DFT results

Formula; Symmetry; Functional; Remark; Result
PtFe2Ni3; #1; MACE-MPA-0 (machine-learned potential); -; "cell volume V 73.14 Å³; number of formula units Z 1"
BaPd2Bi2; P4/mmm; r2SCAN; -; "unit cell volume 138.9 Å³; number of atoms in the cell 5"
AlFe2BiO6; #123; PBEsol; doubtful; "unit cell volume 104.4 Å³; number of formula units Z 1"
AlIr2Mo; #123; MACE-MPA-0 (machine-learned potential); -; "volume of the unit cell 56.96 Å³; number of atoms in the cell 4; volume per atom 14.24 Å³"